* tetragonal Ag2Pd5Y (I4/mmm): r²SCAN zz component of the Y electric-field-gradient tensor in its principal axis system 0.44 ×10²¹ V/m², ηQ(Y) 0.00, zz component of the Ag electric-field-gradient tensor in its principal axis system -1.56 ×10²¹ V/m², ηQ(Ag) 0.00
* Y4CN (Imma): r²SCAN zz component of the C electric-field-gradient tensor in its principal axis system -0.53 ×10²¹ V/m², ηQ(C) 0.09, zz component of the N electric-field-gradient tensor in its principal axis system -0.66 ×10²¹ V/m², ηQ(N) 0.13, absolute value of eQV_zz/h at the nitrogen nucleus 0.324 MHz, highest nuclear quadrupole resonance frequency of nitrogen 0.254 MHz
* tetragonal AlGaNb4 (P4/mcc): r²SCAN zz component of the Nb electric-field-gradient tensor in its principal axis system 4.15 ×10²¹ V/m², ηQ(Nb) 1, absolute value of eQV_zz/h at the niobium nucleus 32.1 MHz, highest nuclear quadrupole resonance frequency of niobium 4.90 MHz, zz component of the Ga electric-field-gradient tensor in its principal axis system 6.60 ×10²¹ V/m², ηQ(Ga) 0.00
* CTGS (TaGa3Ca3Si2O14): r²SCAN zz component of the Si electric-field-gradient tensor in its principal axis system -2.93 ×10²¹ V/m², ηQ(Si) 0.00
* Zn2(TeO3)F2 (Pnma): r²SCAN zz component of the Zn electric-field-gradient tensor in its principal axis system -3.10 ×10²¹ V/m², ηQ(Zn) 0.79, absolute value of eQV_zz/h at the zinc nucleus 9.16 MHz, highest nuclear quadrupole resonance frequency of zinc 2.51 MHz, zz component of the Te electric-field-gradient tensor in its principal axis system -48.1 ×10²¹ V/m², ηQ(Te) 0.01
* Ca(NH3)2Br2 (C2/m): r²SCAN+rVV10 zz component of the Ca electric-field-gradient tensor in its principal axis system -4.52 ×10²¹ V/m², ηQ(Ca) 0.18, absolute value of eQV_zz/h at the calcium nucleus 4.46 MHz, highest nuclear quadrupole resonance frequency of calcium 0.952 MHz, zz component of the N electric-field-gradient tensor in its principal axis system -7.01 ×10²¹ V/m², ηQ(N) 0.04
* rhombohedral Au8Ag3Sr (R3m): r²SCAN zz component of the Sr electric-field-gradient tensor in its principal axis system -0.53 ×10²¹ V/m², ηQ(Sr) 0.00, absolute value of eQV_zz/h at the strontium nucleus 3.94 MHz, highest nuclear quadrupole resonance frequency of strontium 0.657 MHz
* monoclinic SnY6P3S2 (C2/m): r²SCAN zz component of the Sn electric-field-gradient tensor in its principal axis system 10.7 ×10²¹ V/m², ηQ(Sn) 0.33, zz component of the S electric-field-gradient tensor in its principal axis system -0.81 ×10²¹ V/m², ηQ(S) 0.30, absolute value of eQV_zz/h at the sulfur nucleus 1.36 MHz, highest nuclear quadrupole resonance frequency of sulfur 0.688 MHz
* tetragonal Rh2La2GeSi (P4mm): r²SCAN zz component of the Rh electric-field-gradient tensor in its principal axis system -5.15 ×10²¹ V/m², ηQ(Rh) 0.16, zz component of the Ge electric-field-gradient tensor in its principal axis system -0.93 ×10²¹ V/m², ηQ(Ge) 0.00, absolute value of eQV_zz/h at the germanium nucleus 4.39 MHz, highest nuclear quadrupole resonance frequency of germanium 0.732 MHz
* monoclinic Ti2NiS4 (Cm): r²SCAN zz component of the Ni electric-field-gradient tensor in its principal axis system -2.10 ×10²¹ V/m², ηQ(Ni) 0.21, absolute value of eQV_zz/h at the nickel nucleus 8.24 MHz, highest nuclear quadrupole resonance frequency of nickel 4.15 MHz
* orthorhombic Li8As2Po (Immm): r²SCAN zz component of the As electric-field-gradient tensor in its principal axis system -3.38 ×10²¹ V/m², ηQ(As) 0.75, absolute value of eQV_zz/h at the arsenic nucleus 25.4 MHz, highest nuclear quadrupole resonance frequency of arsenic 13.8 MHz, zz component of the Po electric-field-gradient tensor in its principal axis system 7.67 ×10²¹ V/m², ηQ(Po) 0.90
* tetragonal Pt4NiBa2Sb3 (P-4m2): r²SCAN zz component of the Ba electric-field-gradient tensor in its principal axis system 1.82 ×10²¹ V/m², ηQ(Ba) 0.80, absolute value of eQV_zz/h at the barium nucleus 10.4 MHz, highest nuclear quadrupole resonance frequency of barium 5.72 MHz, zz component of the Ni electric-field-gradient tensor in its principal axis system 3.36 ×10²¹ V/m²
* tetragonal ZnFe2Sc3 (P4/mmm): r²SCAN zz component of the Fe electric-field-gradient tensor in its principal axis system 2.94 ×10²¹ V/m², ηQ(Fe) 0.00, zz component of the Zn electric-field-gradient tensor in its principal axis system -0.43 ×10²¹ V/m², ηQ(Zn) 0.00, absolute value of eQV_zz/h at the zinc nucleus 1.27 MHz, highest nuclear quadrupole resonance frequency of zinc 0.381 MHz
* BaZn2(SeO3)2Cl2 (R-3m): r²SCAN zz component of the Ba electric-field-gradient tensor in its principal axis system 5.80 ×10²¹ V/m², ηQ(Ba) 0.00, absolute value of eQV_zz/h at the barium nucleus 33.1 MHz, highest nuclear quadrupole resonance frequency of barium 16.5 MHz, zz component of the Zn electric-field-gradient tensor in its principal axis system -0.52 ×10²¹ V/m², ηQ(Zn) 0.00
* monoclinic BaSb2Se4 (Cc): r²SCAN+rVV10 zz component of the Ba electric-field-gradient tensor in its principal axis system -4.01 ×10²¹ V/m², ηQ(Ba) 0.39, absolute value of eQV_zz/h at the barium nucleus 22.9 MHz, highest nuclear quadrupole resonance frequency of barium 11.7 MHz
* tetragonal CuZrHf4 (P4/mmm): r²SCAN zz component of the Zr electric-field-gradient tensor in its principal axis system -2.26 ×10²¹ V/m², ηQ(Zr) 0.00, absolute value of eQV_zz/h at the zirconium nucleus 9.61 MHz, highest nuclear quadrupole resonance frequency of zirconium 2.88 MHz, zz component of the Cu electric-field-gradient tensor in its principal axis system -3.69 ×10²¹ V/m², ηQ(Cu) 0.00
* trigonal K3HBr2 (P-3m1): r²SCAN+rVV10 zz component of the H electric-field-gradient tensor in its principal axis system -0.027 ×10²¹ V/m², ηQ(H) 0.00, absolute value of eQV_zz/h at the hydrogen nucleus 0.0019 MHz, highest nuclear quadrupole resonance frequency of hydrogen 0.0014 MHz, zz component of the Br electric-field-gradient tensor in its principal axis system 2.39 ×10²¹ V/m², ηQ(Br) 0.00
* monoclinic RbH2PO4 (P2_1/c): r²SCAN zz component of the Rb electric-field-gradient tensor in its principal axis system -1.51 ×10²¹ V/m², ηQ(Rb) 0.17, absolute value of eQV_zz/h at the rubidium nucleus 4.87 MHz, highest nuclear quadrupole resonance frequency of rubidium 2.45 MHz, zz component of the P electric-field-gradient tensor in its principal axis system -2.37 ×10²¹ V/m², ηQ(P) 0.91
* minrecordite (CaZnC2O6): r²SCAN zz component of the Ca electric-field-gradient tensor in its principal axis system -1.97 ×10²¹ V/m², ηQ(Ca) 0.00, absolute value of eQV_zz/h at the calcium nucleus 1.95 MHz, highest nuclear quadrupole resonance frequency of calcium 0.417 MHz, zz component of the Zn electric-field-gradient tensor in its principal axis system -0.53 ×10²¹ V/m², ηQ(Zn) 0.00
* tetragonal BiIn4Au3Sr2 (P-4m2): r²SCAN zz component of the Sr electric-field-gradient tensor in its principal axis system 2.96 ×10²¹ V/m², ηQ(Sr) 0.59, absolute value of eQV_zz/h at the strontium nucleus 21.8 MHz, highest nuclear quadrupole resonance frequency of strontium 3.53 MHz, zz component of the Bi electric-field-gradient tensor in its principal axis system -36.6 ×10²¹ V/m², ηQ(Bi) 0.00
* cubic InNaFr2Br6 (Fm-3m): r²SCAN+rVV10 zz component of the Fr electric-field-gradient tensor in its principal axis system 0.00 ×10²¹ V/m², zz component of the Na electric-field-gradient tensor in its principal axis system 0.00 ×10²¹ V/m², zz component of the In electric-field-gradient tensor in its principal axis system 0.00 ×10²¹ V/m², zz component of the Br electric-field-gradient tensor in its principal axis system 26.0 ×10²¹ V/m², ηQ(Br) 0.00, absolute value of eQV_zz/h at the bromine nucleus 194 MHz
* orthorhombic BiPbO2Br (Cmcm): r²SCAN zz component of the Pb electric-field-gradient tensor in its principal axis system -8.03 ×10²¹ V/m², ηQ(Pb) 0.44, zz component of the Bi electric-field-gradient tensor in its principal axis system -32.4 ×10²¹ V/m², ηQ(Bi) 0.24, absolute value of eQV_zz/h at the bismuth nucleus 330 MHz, highest nuclear quadrupole resonance frequency of bismuth 54.8 MHz
* monoclinic Re2Ce2Si2C (C2/m): r²SCAN zz component of the Re electric-field-gradient tensor in its principal axis system -9.65 ×10²¹ V/m², ηQ(Re) 0.23, absolute value of eQV_zz/h at the rhenium nucleus 452 MHz, highest nuclear quadrupole resonance frequency of rhenium 134 MHz, zz component of the Si electric-field-gradient tensor in its principal axis system 3.65 ×10²¹ V/m², ηQ(Si) 0.40
* orthorhombic Ni3CoFe (Cmcm): r²SCAN zz component of the Fe electric-field-gradient tensor in its principal axis system 1.38 ×10²¹ V/m², ηQ(Fe) 0.67, zz component of the Co electric-field-gradient tensor in its principal axis system -1.55 ×10²¹ V/m², ηQ(Co) 0.58, absolute value of eQV_zz/h at the cobalt nucleus 15.8 MHz, highest nuclear quadrupole resonance frequency of cobalt 3.26 MHz
* monoclinic U3K2N6 (C2/m): r²SCAN zz component of the K electric-field-gradient tensor in its principal axis system -3.72 ×10²¹ V/m², ηQ(K) 0.04, absolute value of eQV_zz/h at the potassium nucleus 5.42 MHz, highest nuclear quadrupole resonance frequency of potassium 2.71 MHz
* orthorhombic Pt2MgAgO6 (Cmmm): r²SCAN zz component of the Ag electric-field-gradient tensor in its principal axis system 18.3 ×10²¹ V/m², ηQ(Ag) 0.31, zz component of the Mg electric-field-gradient tensor in its principal axis system 1.55 ×10²¹ V/m², ηQ(Mg) 0.87, absolute value of eQV_zz/h at the magnesium nucleus 7.47 MHz, highest nuclear quadrupole resonance frequency of magnesium 2.02 MHz
* La2FeCo2 (Immm): r²SCAN zz component of the La electric-field-gradient tensor in its principal axis system 7.52 ×10²¹ V/m², ηQ(La) 0.94, absolute value of eQV_zz/h at the lanthanum nucleus 37.5 MHz, highest nuclear quadrupole resonance frequency of lanthanum 7.26 MHz, zz component of the Fe electric-field-gradient tensor in its principal axis system 4.53 ×10²¹ V/m², ηQ(Fe) 0.36
* SrCe3Ti4O12 (Pm): r²SCAN+U zz component of the Sr electric-field-gradient tensor in its principal axis system -4.98 ×10²¹ V/m², ηQ(Sr) 0.77, absolute value of eQV_zz/h at the strontium nucleus 36.7 MHz, highest nuclear quadrupole resonance frequency of strontium 5.81 MHz
* orthorhombic InYBa2Se5 (Cmc2_1): r²SCAN+rVV10 zz component of the Y electric-field-gradient tensor in its principal axis system 1.76 ×10²¹ V/m², ηQ(Y) 0.51, zz component of the In electric-field-gradient tensor in its principal axis system 10.0 ×10²¹ V/m², ηQ(In) 0.86, absolute value of eQV_zz/h at the indium nucleus 187 MHz, highest nuclear quadrupole resonance frequency of indium 29.2 MHz
* tetragonal CuCoSc2C (P4/mmm): r²SCAN zz component of the Sc electric-field-gradient tensor in its principal axis system -7.61 ×10²¹ V/m², ηQ(Sc) 0.27, absolute value of eQV_zz/h at the scandium nucleus 40.5 MHz, highest nuclear quadrupole resonance frequency of scandium 8.60 MHz, zz component of the Co electric-field-gradient tensor in its principal axis system -8.55 ×10²¹ V/m², ηQ(Co) 0.00
* orthorhombic Rh3Mo2V (Cmmm): r²SCAN zz component of the V electric-field-gradient tensor in its principal axis system 1.21 ×10²¹ V/m², ηQ(V) 0.04, absolute value of eQV_zz/h at the vanadium nucleus 1.52 MHz, highest nuclear quadrupole resonance frequency of vanadium 0.326 MHz
* rhombohedral Mo6CaTe8 (R-3): r²SCAN+rVV10 zz component of the Ca electric-field-gradient tensor in its principal axis system -2.57 ×10²¹ V/m², ηQ(Ca) 0.00, absolute value of eQV_zz/h at the calcium nucleus 2.53 MHz, highest nuclear quadrupole resonance frequency of calcium 0.542 MHz, zz component of the Mo electric-field-gradient tensor in its principal axis system -3.41 ×10²¹ V/m², ηQ(Mo) 0.52